DFT results

Calculations on TaTiN₂ [#44] with DFT (PBE) yield a unit cell volume (8 atoms) of 83.19 Å³.

With HSE06 hybrid DFT, we obtain for Hf₇Zr₈GeO₃₂ [#121] a unit cell volume (Z = 2) of 1053 Å³.

Calculations on β-cobalt aluminide with r2SCAN meta-GGA yield a unit cell volume of 22.45 Å³, a number of formula units Z of 1 and a volume per atom of 11.23 Å³.

With r2SCAN meta-GGA, we obtain for GdCoPb₅ [#123] a unit cell volume (Z = 1) of 185.8 Å³.

With PET-OMat-S+D3(BJ) (machine-learned potential), we obtain for HfSn₃O₈ [#115] a unit cell volume of 138.4 Å³ and a number of formula units Z of 1.

Calculations on NbW [#227] with r2SCAN meta-GGA yield a unit cell volume (Z = 8) of 268.0 Å³ and a volume per atom of 16.75 Å³.

With r2SCAN+U, we obtain for ZnSc₂CrO₆ [#73] a unit cell volume of 880.0 Å³ and a number of formula units Z of 8.

With r2SCAN meta-GGA, we obtain for Zn6SeO5 [P31m] a unit cell volume of 158.4 Å³ and a number of formula units Z of 1.